DFT results

Ti3CNS (P-3m1); r2SCAN; N_3d(E_F) of Ti in states/(eV·Ti atom) 0.72; N_2p(E_F) of C in states/(eV·C atom) 0.051; N_2p(E_F) of N in states/(eV·N atom) 0.14; N_3p(E_F) of S in states/(eV·S atom) 0.076
CsKNaBi (P-3m1); r²SCAN+rVV10; bulk modulus B 13 GPa